DFT results

Q: What does r²SCAN with HSE06 band edges give for Mg_Sc in ScAlO3 perovskite (remark: further charges may be stable)?
A: The number of unpaired electrons per defect of charge 0 is 1 and the number of unpaired electrons per defect of charge -1 is 0.00.

Q: What does r²SCAN with HSE06 band edges give for V_Zr in Mg4ZrN4 (space group No. 2) (remark: further charges may be stable)?
A: The number of unpaired electrons per defect of charge +4 is 0.00, the number of unpaired electrons per defect of charge +2 is 0.00, the number of unpaired electrons per defect of charge +1 is 1, the number of unpaired electrons per defect of charge -3 is 1 and the number of unpaired electrons per defect of charge -4 is 0.00.

Task: estimate the r²SCAN+rVV10 with HSE06 band edges result for O_P in WZ InP.
Answer: number of unpaired electrons per defect of charge +1 0.00, number of unpaired electrons per defect of charge 0 1 and number of unpaired electrons per defect of charge -1 0.00

Q: What does r²SCAN+rVV10 with HSE06 band edges give for N_Se in In2TeSe4 (space group No. 87)?
A: The number of unpaired electrons per defect of charge +1 is 0.00, the number of unpaired electrons per defect of charge 0 is 1 and the number of unpaired electrons per defect of charge -1 is 0.00.

Task: estimate the r²SCAN+rVV10 with HSE06 band edges result for Zn_Sn in kesterite Ag2ZnSnTe4 (remark: further charges may be stable).
Answer: number of unpaired electrons per defect of charge 0 0.00, number of unpaired electrons per defect of charge -1 1 and number of unpaired electrons per defect of charge -2 0.00

Q: What does r²SCAN+rVV10 with HSE06 band edges give for Zr_La in KLaTe2 (space group No. 166) (remark: further charges may be stable)?
A: The number of unpaired electrons per defect of charge +1 is 0.00 and the number of unpaired electrons per defect of charge 0 is 1.

Task: estimate the r²SCAN+rVV10 with HSE06 band edges result for O_P in Sr2ZnP2 (space group No. 36) (on the 4a site, fractional coordinates 0, 0.44, 0.8).
Answer: number of unpaired electrons per defect of charge +1 0.00, number of unpaired electrons per defect of charge 0 1 and number of unpaired electrons per defect of charge -1 0.00

Q: What does r²SCAN+rVV10 with HSE06 band edges give for Se_i in BaIn2Se4 (space group No. 70)?
A: The number of unpaired electrons per defect of charge +2 is 0.00, the number of unpaired electrons per defect of charge +1 is 1, the number of unpaired electrons per defect of charge 0 is 0.00 and the number of unpaired electrons per defect of charge -2 is 0.00.

Task: estimate the r²SCAN+rVV10 with HSE06 band edges result for Al_Zr in β-ZrNBr (remark: further charges may be stable).
Answer: number of unpaired electrons per defect of charge +2 1 and number of unpaired electrons per defect of charge -1 0.00

Q: What does r²SCAN with HSE06 band edges give for La_Sr in SrMg3TiN4 (space group No. 88) (remark: further charges may be stable)?
A: The number of unpaired electrons per defect of charge +1 is 0.00 and the number of unpaired electrons per defect of charge 0 is 1.

Task: estimate the r²SCAN with HSE06 band edges result for In_Si in Ba2AgSi3 (space group No. 70) (32h site at (0.11, 0.3, 0.88)).
Answer: number of unpaired electrons per defect of charge 0 1 and number of unpaired electrons per defect of charge -1 0.00

Q: What does r²SCAN+rVV10 with HSE06 band edges give for V_Al in Sr2TbAlSe5 (space group No. 36) (remark: further charges may be stable)?
A: The number of unpaired electrons per defect of charge +1 is 0.00, the number of unpaired electrons per defect of charge -1 is 0.00, the number of unpaired electrons per defect of charge -2 is 1 and the number of unpaired electrons per defect of charge -3 is 0.00.

Q: What does r²SCAN with HSE06 band edges give for O_i in MgCrO4 (space group No. 63)?
A: The number of unpaired electrons per defect of charge +1 is 1 and the number of unpaired electrons per defect of charge 0 is 0.00.

Task: estimate the r²SCAN+rVV10 with HSE06 band edges result for As_Se in orthorhombic SnSe (space group No. 62).
Answer: number of unpaired electrons per defect of charge 0 1 and number of unpaired electrons per defect of charge -1 0.00

Q: What does r²SCAN+rVV10 with HSE06 band edges give for F_S in LaSbS2Br2 (space group No. 14) (on the 4e position, fractional coordinates 0.16, 0.07, 0.81)?
A: The number of unpaired electrons per defect of charge +1 is 0.00 and the number of unpaired electrons per defect of charge 0 is 1.

Q: What does r²SCAN with HSE06 band edges give for N_As in Ti2RhIrAs2 (space group No. 6) (crystallographic site 1b, atomic coordinates (0.12, 0.5, 0.88))?
A: The number of unpaired electrons per defect of charge 0 is 0.00, the number of unpaired electrons per defect of charge -1 is 1, the number of unpaired electrons per defect of charge -2 is 2, the number of unpaired electrons per defect of charge -3 is 1 and the number of unpaired electrons per defect of charge -4 is 0.00.